Computed values

Calculations on BaZrO3 (I4/mcm) with MACE-MPA-0+D3(BJ) (machine-learned potential) yield a conventional cell volume of 303.0 Å³ and a number of atoms in the cell of 20.
With optB86b-vdW, we obtain for GeS (Cmcm) a conventional cell volume (Z = 4) of 193.4 Å³ and a volume per atom of 24.18 Å³.
Calculations on CaGd₂ThAs₄ (R3̄m, No. 166) with r2SCAN+rVV10 yield a conventional cell volume (hexagonal axes) of 631.9 Å³, a number of atoms in the cell of 24 and a volume per atom of 26.33 Å³.
Calculations on Fr₂Al₂Sb₂O₇ (P3̄m1, No. 164) with DFT (r2SCAN) yield a conventional cell volume (Z = 1) of 266.1 Å³ and a volume per atom of 20.47 Å³.
Calculations on Ag₂AlInO₄ (P2/m, No. 10) with hybrid DFT (HSE06) yield a conventional cell volume (8 atoms) of 102.8 Å³ and a volume per atom of 12.85 Å³.
With DFT-PBEsol, we obtain for WC-type MoN (P-6m2) a conventional cell volume (Z = 1) of 19.79 Å³.
Calculations on Ti2Rh5Ga (Pbam) with DFT (r2SCAN) yield a conventional cell volume of 223.4 Å³ and a number of atoms in the cell of 16.
Calculations on Li₂In₂SiS₆ (Cc, No. 9) with vdW-DF-cx yield a conventional cell volume of 954.4 Å³, a number of formula units Z of 4 and a volume per atom of 21.69 Å³.
With PBE0, we obtain for Ga₂Si₂O₇ (P2₁/c, No. 14) a conventional cell volume (22 atoms) of 242.4 Å³ and a volume per atom of 11.02 Å³.
With optB88-vdW, we obtain for Ta₃Pd (Pm3̄n, No. 223) a conventional cell volume (Z = 2) of 139.6 Å³ and a volume per atom of 17.45 Å³.
With r2SCAN+rVV10, we obtain for stannite-type CuMn2InSe4 (I-42m) a conventional cell volume of 388.8 Å³, a number of atoms in the cell of 16 and a volume per atom of 24.30 Å³.
Calculations on Ge4S3Te (C2/m) with DFT (LDA) yield a conventional cell volume of 330.5 Å³, a number of formula units Z of 2 and a volume per atom of 20.66 Å³.
With DFT (r2SCAN), we obtain for Ce₂Fe₁₇C₃ (R3̄m, No. 166) a conventional cell volume (hexagonal axes) of 838.9 Å³ and a number of formula units Z of 3.
Calculations on AgCdHgAlTe₄ (I4̄, No. 82) with DFT (LDA) yield a conventional cell volume (Z = 2) of 492.7 Å³.
With DFT-PBE, we obtain for SrCa2Cr6Ge6 (Immm) a conventional cell volume (30 atoms) of 561.0 Å³.
With DFT-PBE, we obtain for TaV₃C₄ (P6̄m2, No. 187) a conventional cell volume of 91.35 Å³ and a number of formula units Z of 1.
Calculations on Sr₂PI (Fd3̄m, No. 227) with HSEsol yield a conventional cell volume of 2134 Å³, a number of atoms in the cell of 64 and a volume per atom of 33.35 Å³.
With AM05, we obtain for VNiIrPt (Pmmm, No. 47) a conventional cell volume of 51.83 Å³, a number of formula units Z of 1 and a volume per atom of 12.96 Å³.
With DFT (r2SCAN), we obtain for Ba₂PdAs (P2₁/m, No. 11) a conventional cell volume (Z = 2) of 258.7 Å³.
Calculations on V₄AlC₂As (P6̄m2, No. 187) with DFT (r2SCAN) yield a conventional cell volume of 94.72 Å³ and a number of atoms in the cell of 8.
With DFT (r2SCAN), we obtain for Sr₂Fe₃O₃Se₂ (Pbam, No. 55) a conventional cell volume (Z = 2) of 316.8 Å³.
With r2SCAN+rVV10, we obtain for CsTbO₂ (P6₃/mmc, No. 194) a conventional cell volume of 147.1 Å³, a number of atoms in the cell of 8 and a volume per atom of 18.39 Å³.
With EAM (force field), we obtain for Ti3AuAl2 (Cmmm) a conventional cell volume of 211.6 Å³, a number of atoms in the cell of 12 and a volume per atom of 17.63 Å³.
With rev-vdW-DF2, we obtain for PdN₆H₁₂O₄ (C2/m, No. 12) a conventional cell volume (Z = 2) of 400.5 Å³.
With DFT (r2SCAN), we obtain for Ga₂AlP₂As (Imm2, No. 44) a conventional cell volume of 253.3 Å³ and a number of atoms in the cell of 12.
Calculations on In₅AlP₆ (Cm, No. 8) with DFT (r2SCAN) yield a conventional cell volume (Z = 2) of 593.9 Å³.
With DFT (r2SCAN), we obtain for TiMo₃ (Cmmm, No. 65) a conventional cell volume of 126.1 Å³ and a number of formula units Z of 2.
Calculations on Cu2CrScO4 (C2/m) with PET-OMat-S (machine-learned potential) yield a conventional cell volume (16 atoms) of 196.5 Å³.
Calculations on titanium monosilicide (Fm3̄m, No. 225) with PET-OMAD-S (machine-learned potential) yield a conventional cell volume of 127.0 Å³, a number of atoms in the cell of 8 and a volume per atom of 15.88 Å³.
Calculations on Sc₃Al₂N₂ (I4/mmm, No. 139) with DFT (r2SCAN) yield a conventional cell volume of 200.1 Å³ and a number of formula units Z of 2.
With PBEsol+D3(BJ), we obtain for In₂SeS (Pmn2₁, No. 31) (remark: doubtful: it relaxed to a cell whose proportions differ from the given one's by over 8%) a conventional cell volume of 182.8 Å³ and a number of atoms in the cell of 8.
Calculations on Mg₆ZnCdO₈ (Cm, No. 8) with DFT-PBEsol yield a conventional cell volume (32 atoms) of 396.0 Å³.